Simulation summary

When intermetallic La2CoRu2Ni (space group C2/m) is calculated with PBEsol+DMFT, the electronic specific heat coefficient is 51.282 mJ/(mol K²).
When intermetallic La3PdZn2 (space group P4/mmm) is calculated with DFT-r2SCAN, the formation energy relative to the convex hull is 24 meV atom⁻¹, the cohesion energy is 3.62 eV atom⁻¹, the density of states at the Fermi level is 0.77 per eV per atom, the unrenormalized Sommerfeld coefficient γ0 is 10.86 mJ/(mol K²) and the D_calc is 7.00 g/cm3.
When yttrium cobalt arsenide (Y3Co4As4) (space group Immm) is calculated with PBEsol+DMFT, the electronic specific heat coefficient is 19.04 mJ/(mol K²).
When a-Si26.7Ti4.4Al2.7O66.2 is calculated with r2SCAN+rVV10 (remark: a learned potential made the glass), the lattice vibrational entropy at 300 K is 1.78 k_B per atom and the zero-point energy (ZPE) is 100 meV atom⁻¹.
When calcium palladium nickel phosphide (CaPdNiP2) (space group I-4m2) (+1.2% uniaxial strain along [001]) is calculated with PBEsol+DMFT, the electronic specific heat coefficient is 6.095 mJ/(mol K²).
We ran DFT-r2SCAN on intermetallic Ca4PdPt2Ag (space group R-3m) and found that its formation energy relative to the convex hull is 28 meV atom⁻¹, its cohesion energy is 4.07 eV atom⁻¹, its density of states at the Fermi level is 0.26 per eV per atom, its unrenormalized Sommerfeld coefficient γ0 is 4.88 mJ/(mol K²), its D_calc is 7.28 g/cm3 and its DFT+SOC formation energy is -0.705 eV atom⁻¹.
When ZrNbSiC (space group P-6m2) is calculated with PBEsol+DMFT, the electronic specific heat coefficient is 5.000 mJ/(mol K²).
When yttrium zirconium arsenide (Y5ZrAs6) (space group C2/m) is calculated with DFT-r2SCAN, the formation energy relative to the convex hull is 7 meV atom⁻¹, the cohesion energy is 5.35 eV atom⁻¹, the density of states at the Fermi level is 0.18 per eV per atom, the unrenormalized Sommerfeld coefficient γ0 is 5.0 mJ/(mol K²) and the D_calc is 5.74 g/cm3.
We ran DFT-r2SCAN on intermetallic Ti2Bi (space group I4/mmm) and found that its formation energy relative to the convex hull is 61 meV atom⁻¹, its cohesion energy is 4.07 eV atom⁻¹, its density of states at the Fermi level is 0.60 per eV per atom, its unrenormalized Sommerfeld coefficient γ0 is 4.23 mJ/(mol K²), its D_calc is 8.71 g/cm3 and its DFT+SOC formation energy is -0.152 eV atom⁻¹.
We ran r2SCAN+rVV10 on nickel platinum sulfide (NiPtS4) (space group C2/m) and found that its formation energy relative to the convex hull is 78 meV atom⁻¹, its cohesion energy is 4.26 eV atom⁻¹, its density of states at the Fermi level is 0.24 per eV per atom, its unrenormalized Sommerfeld coefficient γ0 is 3.36 mJ/(mol K²), its D_calc is 6.12 g/cm3 and its DFT+SOC formation energy is -0.376 eV atom⁻¹.
We ran r2SCAN+U on strontium silver nickel fluoride (SrAgNiF6) (space group P2_1/c) and found that its heat capacity at constant volume (50 K) is 46.8 J/(mol K), its heat capacity at constant volume (100 K) is 107.1 J/(mol K), its heat capacity at constant volume (200 K) is 173.7 J/(mol K), its heat capacity at constant volume (298 K) is 198.0 J/(mol K), its heat capacity at constant volume (600 K) is 217.8 J/(mol K) and its heat capacity at constant volume (1000 K) is 222.3 J/(mol K).
When Pr5Bi3 (space group P63/mcm) is calculated with r2SCAN+rVV10 (remark: 4f levels left out), the formation energy relative to the convex hull is 0.0 meV atom⁻¹, the density of states at the Fermi level is 0.83 per eV per atom, the unrenormalized Sommerfeld coefficient γ0 is 15.60 mJ/(mol K²), the D_calc is 8.52 g/cm3 and the DFT+SOC formation energy is -0.949 eV atom⁻¹.
We ran DFT-r2SCAN on intermetallic SrMgRh (space group Pnma) and found that its formation energy relative to the convex hull is 33 meV atom⁻¹, its cohesion energy is 3.29 eV atom⁻¹, its density of states at the Fermi level is 0.44 per eV per atom, its unrenormalized Sommerfeld coefficient γ0 is 3.09 mJ/(mol K²) and its D_calc is 5.10 g/cm3.
When intermetallic CaAg4Al2 (space group I4/mmm) is calculated with DFT-r2SCAN, the formation energy relative to the convex hull is 14 meV atom⁻¹, the cohesion energy is 3.19 eV atom⁻¹, the density of states at the Fermi level is 0.29 per eV per atom, the unrenormalized Sommerfeld coefficient γ0 is 4.76 mJ/(mol K²) and the D_calc is 6.73 g/cm3.
When intermetallic Y2MgPd (space group P4/mmm) is calculated with DFT-r2SCAN, the formation energy relative to the convex hull is 39 meV atom⁻¹, the cohesion energy is 4.01 eV atom⁻¹, the density of states at the Fermi level is 0.58 per eV per atom, the unrenormalized Sommerfeld coefficient γ0 is 5.44 mJ/(mol K²) and the D_calc is 5.24 g/cm3.
We ran r2SCAN+rVV10 on lithium americium bromide (LiAm2Br6) (space group C2/m) and found that its formation energy relative to the convex hull is 51 meV atom⁻¹, its cohesion energy is 3.64 eV atom⁻¹, its density of states at the Fermi level is 0.82 per eV per atom, its unrenormalized Sommerfeld coefficient γ0 is 17.28 mJ/(mol K²), its D_calc is 5.64 g/cm3 and its DFT+SOC formation energy is -1.880 eV atom⁻¹.